Simulation summary

With r2SCAN+U, we obtain for Mn3O2F4 in C2 an intraband plasma frequency of 1.05 eV, a √⟨v_F²⟩ of 1.73 ×10⁵ m/s, an electrical resistivity times electron MFP of 88.5 ×10⁻¹⁶ Ω m², a minimum unscreened plasma frequency of 0.57 eV, a largest principal plasma frequency of 1.56 eV and an electrical resistivity times electron mean free path (ρ·λ) for transport along the best axis of 46.0 ×10⁻¹⁶ Ω m².
Calculations on Ni2SiP in P21/c, No. 14 with r2SCAN yield an intraband plasma frequency of 4.73 eV, a √⟨v_F²⟩ of 5.03 ×10⁵ m/s, an electrical resistivity times electron MFP of 11.6 ×10⁻¹⁶ Ω m², a minimum unscreened plasma frequency of 4.48 eV, a largest principal plasma frequency of 4.96 eV and an electrical resistivity times electron mean free path (ρ·λ) for transport along the best axis of 10.7 ×10⁻¹⁶ Ω m².
Calculations on Ba4AuIn3 intermetallic in P4/mmm, No. 123 with r2SCAN yield an intraband plasma frequency of 2.65 eV, a √⟨v_F²⟩ of 3.89 ×10⁵ m/s, an electrical resistivity times electron MFP of 30.2 ×10⁻¹⁶ Ω m², a minimum unscreened plasma frequency of 2.12 eV, a largest principal plasma frequency of 2.88 eV and an electrical resistivity times electron mean free path (ρ·λ) for transport along the best axis of 25.6 ×10⁻¹⁶ Ω m².
With r2SCAN, we obtain for the calcium platinum gallium arsenide Ca2Pt4Ga3As in P-4m2, No. 115 an intraband plasma frequency of 3.26 eV, a √⟨v_F²⟩ of 5.26 ×10⁵ m/s, an electrical resistivity times electron MFP of 25.3 ×10⁻¹⁶ Ω m², a minimum unscreened plasma frequency of 1.76 eV, a largest principal plasma frequency of 3.79 eV and an electrical resistivity times electron mean free path (ρ·λ) for transport along the best axis of 18.5 ×10⁻¹⁶ Ω m².
Calculations on Y2Ga3Al3 in R-3m with r2SCAN yield an intraband plasma frequency of 3.40 eV, a √⟨v_F²⟩ of 5.27 ×10⁵ m/s, an electrical resistivity times electron MFP of 25.1 ×10⁻¹⁶ Ω m², a minimum unscreened plasma frequency of 3.18 eV, a largest principal plasma frequency of 3.81 eV and an electrical resistivity times electron mean free path (ρ·λ) for transport along the best axis of 21.2 ×10⁻¹⁶ Ω m².
With r2SCAN, we obtain for MgPtAgZn intermetallic in F-43m, No. 216 an intraband plasma frequency of 8.13 eV, a √⟨v_F²⟩ of 11.6 ×10⁵ m/s and an electrical resistivity times electron MFP of 8.76 ×10⁻¹⁶ Ω m².
With r2SCAN, we obtain for La2CuPN in P21/m, No. 11 an intraband plasma frequency of 2.31 eV, a √⟨v_F²⟩ of 3.09 ×10⁵ m/s, an electrical resistivity times electron MFP of 29.9 ×10⁻¹⁶ Ω m², a minimum unscreened plasma frequency of 1.58 eV, a largest principal plasma frequency of 2.83 eV and an electrical resistivity times electron mean free path (ρ·λ) for transport along the best axis of 21.5 ×10⁻¹⁶ Ω m².
Calculations on SrCaPdZn intermetallic in R3m, No. 160 with r2SCAN+rVV10 yield an intraband plasma frequency of 4.19 eV, a √⟨v_F²⟩ of 6.17 ×10⁵ m/s, an electrical resistivity times electron MFP of 18.7 ×10⁻¹⁶ Ω m², a minimum unscreened plasma frequency of 4.04 eV, a largest principal plasma frequency of 4.26 eV and an electrical resistivity times electron mean free path (ρ·λ) for transport along the best axis of 18.2 ×10⁻¹⁶ Ω m².
With r2SCAN, we obtain for CaMg3Pd4 intermetallic in P4/mmm, No. 123 an intraband plasma frequency of 5.56 eV, a √⟨v_F²⟩ of 7.91 ×10⁵ m/s, an electrical resistivity times electron MFP of 13.5 ×10⁻¹⁶ Ω m², a minimum unscreened plasma frequency of 3.73 eV, a largest principal plasma frequency of 6.27 eV and an electrical resistivity times electron mean free path (ρ·λ) for transport along the best axis of 10.7 ×10⁻¹⁶ Ω m².
Calculations on the vanadium chromium germanide VCrGe in Pnma, No. 62 with r2SCAN yield an intraband plasma frequency of 2.71 eV, a √⟨v_F²⟩ of 3.31 ×10⁵ m/s, an electrical resistivity times electron MFP of 23.5 ×10⁻¹⁶ Ω m², a minimum unscreened plasma frequency of 1.92 eV, a largest principal plasma frequency of 3.09 eV and an electrical resistivity times electron mean free path (ρ·λ) for transport along the best axis of 18.3 ×10⁻¹⁶ Ω m².
Calculations on the palladium gold phosphide Pd5AuP in P4/mmm, No. 123 with r2SCAN yield an intraband plasma frequency of 5.22 eV, a √⟨v_F²⟩ of 6.12 ×10⁵ m/s, an electrical resistivity times electron MFP of 11.9 ×10⁻¹⁶ Ω m², a minimum unscreened plasma frequency of 4.52 eV, a largest principal plasma frequency of 5.54 eV and an electrical resistivity times electron mean free path (ρ·λ) for transport along the best axis of 10.8 ×10⁻¹⁶ Ω m².
With r2SCAN, we obtain for the iridium boride Ir2B in P63/mmc, No. 194 an intraband plasma frequency of 7.59 eV, a √⟨v_F²⟩ of 6.66 ×10⁵ m/s, an electrical resistivity times electron MFP of 6.07 ×10⁻¹⁶ Ω m², a minimum unscreened plasma frequency of 6.11 eV, a largest principal plasma frequency of 8.24 eV and an electrical resistivity times electron mean free path (ρ·λ) for transport along the best axis of 5.26 ×10⁻¹⁶ Ω m².